When Mg2InCr3S8 (R-3m) (at 300 K) is calculated with r2SCAN, the 50% thermal conductivity accumulation frequency is 51 cm^-1 and the 90% thermal conductivity accumulation frequency is 153 cm^-1.
When CaCrP2O7 (P-1) (at 600 K) is calculated with r2SCAN+U, the 50% thermal conductivity accumulation frequency is 75 cm^-1 and the 90% thermal conductivity accumulation frequency is 279 cm^-1.